Computed values

With r2SCAN meta-GGA, we obtain for Rb2SbF5 (space group Cmcm) a distance to the next valence band of 0.03 eV.

With r2SCAN meta-GGA, we obtain for KMgIrH6 (space group P312) a distance to the next valence band of 0.00 eV.

Calculations on NaSrI3 (space group P-6) with r2SCAN+rVV10 yield a distance to the next valence band of 0.00 eV.

With r2SCAN meta-GGA, we obtain for Li$_{2}$BeH$_{4}$ (space group P2$_{1}$/c, No. 14) a distance to the next valence band of 0.00 eV.

Calculations on C4H3BF2LiNO4 (space group Pnma) with r2SCAN+rVV10 yield a distance to the next valence band of 0.00 eV.

Calculations on Rb2MoO2S2 (space group C2/c) with r2SCAN+rVV10 yield a distance to the next valence band of 0.40 eV.

With r2SCAN+rVV10, we obtain for NaHgAuS2 (space group Pccm) a distance to the next valence band of 0.11 eV.

Calculations on Sr$_{2}$MgP$_{2}$ (space group Cmc2$_{1}$, No. 36) with r2SCAN+rVV10 yield a distance to the next valence band of 0.11 eV.